WO₃ (space group #204) by r²SCAN => bulk modulus 45 GPa; vs experiment: WO3 (P21/c): bulk modulus 27 GPa
InCuY₂S₄ (space group #63) by r²SCAN => bulk modulus 57 GPa
Nb2Pt2Se5Te3 (space group P3m1) by r2SCAN+rVV10 => bulk modulus 39 GPa
InAu₅Sc₆ (space group #71) by r²SCAN => bulk modulus 108 GPa
B2 ScAl (space group Pm-3m) by r²SCAN => bulk modulus 82 GPa
SnPtSc (space group #190) by GGA-PBEsol => bulk modulus 132 GPa
Ga₃RhY₃Si₂ (space group #189) by r²SCAN => bulk modulus 102 GPa
Ti₂Mn₂BiSr₃O₁₂ (space group #12) by r2SCAN+U => bulk modulus 182 GPa
ZrTi4Cu (space group P4/mmm) by r²SCAN => bulk modulus 115 GPa
bismuthinite (Bi₂S₃) by r2SCAN, Reuss's bound, as under hydrostatic pressure => bulk modulus 24 GPa; vs experiment: bulk modulus 36.6 GPa
TmZn12 (space group I4/mmm) by r²SCAN => bulk modulus 97 GPa
La2PtSn2 (space group C2/m) by r²SCAN => bulk modulus 74 GPa
WBa₃O₆ (space group #148) by r²SCAN => bulk modulus 88 GPa
In2MoO6 (space group P42/mnm) by r2SCAN+rVV10 => bulk modulus 195 GPa
ordered TaGe₀.₅Si₁.₅ (space group #129) by PET-OMAD-S (machine-learned potential) => bulk modulus 168 GPa
CoGa2 (space group P4/mmm) by r²SCAN => bulk modulus 133 GPa
PtCr₂ (space group #227) by GGA-PBEsol => bulk modulus 278 GPa
VMoSi4 (space group C2/m) by r²SCAN => bulk modulus 202 GPa
Sc3Hf2TiN6 (space group C2/m) by r²SCAN => bulk modulus 244 GPa
paraelectric SbSI (space group Pnma) by optB88-vdW, Reuss's bound, as under hydrostatic pressure => bulk modulus 19 GPa
NiNTe (space group P21/c) by r2SCAN+rVV10 => bulk modulus 16 GPa
BiSc₂Te (space group #57) by r2SCAN+rVV10 => bulk modulus 67 GPa
ScMnLa₂S₅ (space group #36) by r²SCAN => bulk modulus 74 GPa
Li3N (space group P6/mmm) by r²SCAN => bulk modulus 56 GPa